Computed values

KSmS2 (R-3m, No. 166)
functional: r2SCAN+rVV10 shifted to the HSE06 gap
real part of the refractive index at 589 nm with the electric field perpendicular to c: 2.31
index of refraction for c-polarized light (589 nm): 2.17

Cs2ZnVS4 (Fddd, No. 70)
functional: r2SCAN+rVV10 shifted to the HSE06 gap
refractive index n along [100] at λ = 589 nm: 2.33
refractive index at 589 nm for light polarized along b: 2.11
index of refraction for c-polarized light (589 nm): 2.13

Tl3ScU2Se6 (C2/m, No. 12)
functional: r2SCAN+rVV10 shifted to the HSE06 gap
index of refraction at 41° to the a-axis for a wavelength of 589 nm: 1.90
refractive index at 589 nm in a direction 41° from the b axis: 2.19
refractive index at 589 nm nearly normal to the ab plane: 2.97